{"formula": "TaNb5C3Se6", "sg": "Cm", "xc": "rVV10", "unit-cell volume (Z = 2) [Å³]": 538.0}
{"formula": "Ir₂SbAsTe₂", "sg": "P2₁", "xc": "DFT-PBEsol", "volume of the unit cell (Z = 2) [Å³]": 249.2}
{"formula": "SnErGe", "sg": "Cmcm", "xc": "DFT-PBEsol", "conventional cell volume [Å³]": 272.4, "number of atoms in the cell": 12}
{"formula": "MnP-type platinum silicide", "xc": "DFT-PBE", "unit cell volume (8 atoms) [Å³]": 123.1}
{"formula": "InLa₅N₄", "sg": "Cmmm", "xc": "DFT-PBE", "cell volume (Z = 2) [Å³]": 434.8}
{"formula": "NP-SnPdLa", "xc": "r²SCAN+rVV10", "cell volume V [Å³]": 291.5, "number of atoms in the cell": 12, "volume per atom [Å³]": 24.29}
{"formula": "Ga₃LaSr", "sg": "Cmcm", "xc": "r²SCAN+rVV10", "cell volume V [Å³]": 526.0, "number of formula units Z": 4}
{"formula": "PtGe", "sg": "F-43m", "xc": "RPBE", "unit-cell volume [Å³]": 182.7, "number of atoms in the cell": 8, "volume per atom [Å³]": 22.84}
{"formula": "Ni₂Co", "sg": "R-3m", "xc": "DFT-r2SCAN", "cell volume (hexagonal axes, 9 atoms) [Å³]": 95.22}
{"formula": "Zr₂BS", "sg": "P6₃/mmc", "xc": "DFT-r2SCAN", "volume of the unit cell [Å³]": 132.3, "number of formula units Z": 2}
{"formula": "RbKCaH4", "sg": "I4mm", "xc": "SevenNet-l3i5 (machine-learned potential)", "unit-cell volume [Å³]": 291.9, "number of formula units Z": 2}
{"formula": "rubidium carbodiimide (Rb₂CN₂)", "sg": "C2/m", "xc": "DFT-r2SCAN", "conventional cell volume [Å³]": 206.5, "number of formula units Z": 2}